First-principles data

At the MACE-MPA-0 (machine-learned potential) level, CaYPd4Zn2 (P-6m2, No. 187) shows a volume of the conventional unit cell (Z = 1) of 155.5 Å³.